Computed values

r2SCAN gives the (311) facet of Rh2CdS4 (space group #227) (remark: may be polar) a surface energy of 1.0 J/m². PBEsol predicts that La2Ni4ZnGe3 (space group P-4m2) has a lowest optical phonon at the zone centre (negative if imaginary) of 63.90 cm⁻¹. HSE06 predicts that the (110) facet of AlInCu2Te4 (space group #82) (Te termination above CuAl, from the bulk band edges) has a surface electron affinity of 3.8 eV. r2SCAN gives Ga6Mg2Sc (space group #191) a unscreened plasma energy of free electrons of 6.71 eV, a least unscreened plasma energy over polarisations of 6.58 eV, a lowest plasmon of 14.12 eV, a plasmonic quality −ε1/ε2 at 633 nm of 0.41, a sunlight absorbed by an opaque piece of 25 % and a daylight through a 10 nm film of 11 %. r2SCAN gives SnNi5Y12 (space group #71) a colour CIELAB (L*) of 77, a colour CIELAB (a*) of 0.00, a colour CIELAB (b*) of 1 and a colour CIELAB (C*) of 1. r2SCAN+rVV10 predicts that HgK4Sb2 (space group #166) has an electrons per atom (filled shells, Sb 5p) of 4.6 and a band centre from the valence band top (filled shells, Sb 5p) of -0.76 eV. r2SCAN predicts that K2IrCl5·H2O (space group #62) has an electrons per atom (filled shells, H 1s) of 0.4, a band centre from the valence band top (filled shells, H 1s) of -8.96 eV, an electrons per atom (filled shells, Cl 3p) of 5.5 and a band centre from the valence band top (filled shells, Cl 3p) of -2.93 eV. HSE06 predicts that the V_Sr defect in Zn2SrAs2 (space group #164) has a transition level above valence band (0/-1) of 0.01 eV, a transition level below conduction band (0/-1) of 1.13 eV, a transition level above valence band (-1/-2) of 0.06 eV and a transition level below conduction band (-1/-2) of 1.08 eV. r2SCAN gives Y in place of Ni at the interface of NiSi2(111) on Si(111), type B (1.95×10¹⁴ per cm²) (remark: another sort of site lies lower; the Fermi level reaches a band edge; a lone dopant may differ; an idealized interface; this method failed its lab check) a shift of the electron barrier (doped less clean) of -0.67 eV. r2SCAN+U gives FeBaO3 (space group #194) a mean Bader basin volume (Ba) of 21.4 Å³, a mean Bader basin volume (Fe) of 6.9 Å³ and a mean Bader basin volume (O) of 12.4 Å³. HSE06 with spin–orbit coupling predicts that the junction between Zn0.5Cd0.5Se0.9375Te0.0625 and Zn0.8125Mg0.1875S0.25Te0.75 (substrate: InP(001)) has an electron barrier from the first layer into the second of 0.784 eV, a hole barrier from the first layer into the second of -0.518 eV, a calculated first layer's gap of 1.641 eV and a calculated second layer's gap of 1.907 eV. r2SCAN gives RhBiCaO6 (space group #163) a field gradient Vzz (Ca) of -0.60 ×10²¹ V/m², a field gradient's asymmetry (Ca) of 0.00, a quadrupole coupling size (Ca) of 0.596 MHz, a highest NQR line (Ca) of 0.128 MHz, a field gradient Vzz (Bi) of 18.8 ×10²¹ V/m² and a field gradient's asymmetry (Bi) of 0.00.